hexagonal MoWSe4 (P-6m2, no. 187)
functional: PET-MAD-S 1.6+D3(BJ) (machine-learned potential)
conventional cell volume: 124.6 Å³
number of formula units Z: 1

tetragonal ordered Sn0.5Ge2.5Pb2 (I-4, no. 82)
functional: PET-OMat-S (machine-learned potential)
conventional cell volume (20 atoms): 654.5 Å³

MnCl3 (R-3)
functional: r²SCAN+U
conventional cell volume (hexagonal axes): 533.5 Å³
number of formula units Z: 6
volume per atom: 22.23 Å³

orthorhombic RhV (Pmma, no. 51)
functional: r²SCAN
conventional cell volume: 53.71 Å³
number of atoms in the cell: 4
volume per atom: 13.43 Å³

cubic hafnium(IV) sulfide (Fd-3m, no. 227)
functional: LDA
conventional cell volume (Z = 16): 1026 Å³

hexagonal MoWN2 (P-6m2, no. 187)
functional: RPBE
conventional cell volume: 41.62 Å³
number of formula units Z: 1
volume per atom: 10.40 Å³

tetragonal ordered Cs0.5Rb0.5SrSb (P4mm, no. 99)
functional: r²SCAN+D4
conventional cell volume: 280.7 Å³
number of atoms in the cell: 6

La4Te3S3 (Pmc21)
functional: r²SCAN+rVV10
conventional cell volume: 586.6 Å³
number of atoms in the cell: 20
volume per atom: 29.33 Å³

cubic MgHF (F-43m, no. 216)
functional: PET-MAD-S 1.6 (machine-learned potential)
conventional cell volume (12 atoms): 114.6 Å³
volume per atom: 9.551 Å³

triclinic Ag2Te2Se (P-1, no. 2)
functional: r²SCAN+rVV10
conventional cell volume: 259.0 Å³
number of atoms in the cell: 10

rhombohedral Mo3V4 (R-3m, no. 166)
functional: MACE-MPA-0 (machine-learned potential)
conventional cell volume (hexagonal axes): 303.4 Å³
number of atoms in the cell: 21

orthorhombic ordered Ba0.5Sr0.5ZrO3 (Imm2, no. 44)
functional: SevenNet-l3i5+D3(BJ) (machine-learned potential)
conventional cell volume: 292.5 Å³
number of atoms in the cell: 20

Y4Zr3O12 (P-1)
functional: r²SCAN0
conventional cell volume (19 atoms): 248.5 Å³

orthorhombic EuCaLi4Ge2 (Pmm2, no. 25)
functional: r²SCAN
conventional cell volume: 172.1 Å³
number of formula units Z: 1

hexagonal Ba3CoC3N3 (P63/m, no. 176)
functional: r²SCAN
conventional cell volume: 411.2 Å³
number of formula units Z: 2

tetragonal hafnium(IV) silicate (I41md, no. 109)
functional: r²SCAN+rVV10
conventional cell volume (Z = 4): 242.9 Å³

YZrRe4 (P-3m1)
functional: GGA-PBE
conventional cell volume: 217.9 Å³
number of atoms in the cell: 12

trigonal PdAg2Br6 (P-31m, no. 162)
functional: HSEsol
conventional cell volume: 223.2 Å³
number of atoms in the cell: 9
volume per atom: 24.80 Å³

orthorhombic WTiCN (Pmn21, no. 31)
functional: r²SCAN
conventional cell volume: 81.09 Å³
number of formula units Z: 2

Mo2WTe6 (C2/m)
functional: rev-vdW-DF2
conventional cell volume (Z = 2): 472.2 Å³

La4SiTe3 (Pm-3m)
functional: r²SCAN+rVV10
conventional cell volume (Z = 1): 263.5 Å³

monoclinic Li5Na3S4 (Pm, no. 6)
functional: HSE
conventional cell volume: 214.3 Å³
number of formula units Z: 1

Pd5Ge (C2/m)
functional: PET-OMat-S (machine-learned potential)
conventional cell volume: 183.6 Å³
number of formula units Z: 2

tetragonal ordered Mg0.8Zn0.2Te (I-4m2, no. 119)
functional: SCAN+rVV10
conventional cell volume (20 atoms): 644.4 Å³
volume per atom: 32.22 Å³

Ti2GaN (P63/mmc)
functional: LDA
conventional cell volume: 98.56 Å³
number of atoms in the cell: 8
volume per atom: 12.32 Å³

CuAu-ordered GaAlN2 (P-4m2, no. 115)
functional: PBE+D4
conventional cell volume: 43.78 Å³
number of formula units Z: 1

NbNi2Si2 (I4/mmm)
functional: r²SCAN
conventional cell volume (10 atoms): 127.6 Å³

ScPd5Al4 (P4/mmm)
functional: r²SCAN
conventional cell volume (Z = 1): 149.0 Å³
volume per atom: 14.90 Å³

cubic perovskite lanthanum scandium oxide
functional: GGA-PBEsol
conventional cell volume (Z = 1): 65.39 Å³

tetragonal Sn2CaSrO6 (P4/mmm, no. 123)
functional: MACE-MPA-0 (machine-learned potential)
conventional cell volume: 136.7 Å³
number of formula units Z: 1

α-Cr2Zr
functional: MACE-MPA-0 (machine-learned potential)
conventional cell volume: 368.6 Å³
number of atoms in the cell: 24

triclinic InCsBr3 (P-1, no. 2)
functional: GGA-PBEsol
conventional cell volume (10 atoms): 416.9 Å³